Zn3PtO5 (space group Pmma) by r²SCAN → cell volume V (Z = 2) 203.8 Å³
tetragonal Co2AgCu (space group #139) by MACE-MPA-0 (machine-learned potential) → unit cell volume 104.3 Å³, number of atoms in the cell 8, volume per atom 13.03 Å³
In2Al2P3As (space group Cm) by GFN1-xTB (tight binding) → volume of the unit cell (16 atoms) 378.7 Å³
rhombohedral InGa2AlAs4 (space group #160) by SevenNet-0 (machine-learned potential) → unit cell volume (hexagonal axes, 24 atoms) 602.7 Å³
orthorhombic W2CoAg (space group #47) by MACE-MPA-0 (machine-learned potential) → unit cell volume (4 atoms) 58.76 Å³
monoclinic Th2Os2Ga (space group #15) by r2SCAN+rVV10 → cell volume 431.4 Å³, number of atoms in the cell 20
monoclinic Li4VCO6 (space group #5) by r²SCAN → unit-cell volume 232.1 Å³, number of atoms in the cell 24
tetragonal VO2 (space group #141) by SevenNet-l3i5 (machine-learned potential) → unit cell volume (12 atoms) 138.0 Å³